Calculated properties

Q: What does DFT (r2SCAN) give for CeNiPdP2 (space group P4/nmm)?
A: The ΔE_hull is 0.0 meV per atom, the E_coh per atom is 4.99 eV/atom, the density of states at the Fermi level is 0.60 per eV per atom, the bare electronic specific heat coefficient γ is 7.05 mJ/(mol K²) and the ρ_calc is 7.58 g/cc.

Q: What does r²SCAN+rVV10 give for Sr4SnSbO (space group Cmcm)?
A: The ΔE_hull is 99 meV per atom, the E_coh per atom is 3.98 eV/atom, the density of states at the Fermi level is 0.48 per eV per atom, the bare electronic specific heat coefficient γ is 7.91 mJ/(mol K²), the ρ_calc is 4.70 g/cc and the SOC-corrected formation energy is -1.567 eV/atom.

Task: estimate the PBEsol+DMFT result for Co4CuAgAl2 (space group Cmmm) ((001)-plane biaxial strain: +1.5%).
Answer: Sommerfeld coefficient γ 111.76 mJ/(mol K²)

Task: estimate the r²SCAN+rVV10 result for As2OS2 (space group P1).
Answer: CV at 50 K 32.5 J/(mol K), CV at 100 K 61.5 J/(mol K), CV at 200 K 93.5 J/(mol K), CV at 298 K 107.0 J/(mol K), CV at 600 K 119.5 J/(mol K) and CV at 1000 K 122.5 J/(mol K)

Q: What does PBEsol+DMFT give for TiAl3-type Pd3In?
A: The Sommerfeld coefficient γ is 2.928 mJ/(mol K²).

Q: What does DFT (r2SCAN) give for strontium hexafluorogermanate (SrGeF6) (space group R-3)?
A: The S_vib(50 K) is 36.8 J/(mol K), the S_vib(100 K) is 80.0 J/(mol K), the S_vib(200 K) is 156.0 J/(mol K), the S_vib(298 K) is 216.0 J/(mol K), the S_vib(600 K) is 340.8 J/(mol K) and the S_vib(1000 K) is 439.2 J/(mol K).

Q: What does DFT (r2SCAN) give for Ba3Sr12In (space group P4/mmm)?
A: The ΔE_hull is 41 meV per atom, the E_coh per atom is 1.93 eV/atom, the density of states at the Fermi level is 0.35 per eV per atom, the bare electronic specific heat coefficient γ is 13.3 mJ/(mol K²) and the ρ_calc is 3.03 g/cc.

Q: What does r²SCAN+rVV10 give for RhSb3S8 (space group R-3m)?
A: The CV at 50 K is 68 J/(mol K), the CV at 100 K is 162 J/(mol K), the CV at 200 K is 248 J/(mol K), the CV at 298 K is 275 J/(mol K), the CV at 600 K is 293 J/(mol K) and the CV at 1000 K is 296 J/(mol K).

Q: What does r²SCAN+rVV10 give for CsNa2Pu2Br7 (space group I4/mmm)?
A: The ΔE_hull is 56 meV per atom, the E_coh per atom is 3.54 eV/atom, the density of states at the Fermi level is 0.04 per eV per atom, the bare electronic specific heat coefficient γ is 1.1 mJ/(mol K²), the ρ_calc is 4.97 g/cc and the SOC-corrected formation energy is -1.742 eV/atom.

Task: estimate the DFT (r2SCAN) result for Mg4Ag5Al (space group P4/mmm).
Answer: ΔE_hull 18 meV per atom, E_coh per atom 2.65 eV/atom, density of states at the Fermi level 0.25 per eV per atom, bare electronic specific heat coefficient γ 6.0 mJ/(mol K²) and ρ_calc 6.26 g/cc

Task: estimate the PBEsol+DMFT result for the (11-20) chromium gallium carbide surface (Cr2GaC) (space group R-3m) (4.3-Å-thick slab).
Answer: Sommerfeld coefficient γ 33.508 mJ/(mol K²)

Q: What does r²SCAN+U give for YCu3Ni4O12 (space group Im-3)?
A: The ΔE_hull is 12 meV per atom, the density of states at the Fermi level is 0.16 per eV per atom, the bare electronic specific heat coefficient γ is 7.4 mJ/(mol K²) and the ρ_calc is 6.32 g/cc.

Q: What does DFT (r2SCAN) give for FePd4Pt3 (space group Pmmn)?
A: The ΔE_hull is 24 meV per atom, the E_coh per atom is 4.90 eV/atom, the density of states at the Fermi level is 0.79 per eV per atom, the bare electronic specific heat coefficient γ is 14.88 mJ/(mol K²), the ρ_calc is 14.94 g/cc and the SOC-corrected formation energy is -0.134 eV/atom.

Q: What does DFT (r2SCAN) give for RbBO2 (space group R-3c)?
A: The CV at 50 K is 24.0 J/(mol K), the CV at 100 K is 40.8 J/(mol K), the CV at 200 K is 55.6 J/(mol K), the CV at 298 K is 66.0 J/(mol K), the CV at 600 K is 84.4 J/(mol K) and the CV at 1000 K is 92.8 J/(mol K).
Measurements on it find a heat capacity of 74.1 J/(mol K) (298 K).

Task: estimate the DFT (r2SCAN) result for La3Y (space group I4/mmm).
Answer: ΔE_hull 34 meV per atom, E_coh per atom 3.94 eV/atom, density of states at the Fermi level 1.63 per eV per atom, bare electronic specific heat coefficient γ 15.40 mJ/(mol K²) and ρ_calc 5.79 g/cc

Task: estimate the DFT (r2SCAN) result for CrThN2 (space group P4/mmm).
Answer: ΔE_hull 51 meV per atom, E_coh per atom 6.12 eV/atom, density of states at the Fermi level 0.55 per eV per atom, bare electronic specific heat coefficient γ 5.16 mJ/(mol K²), ρ_calc 9.84 g/cc and SOC-corrected formation energy -1.369 eV/atom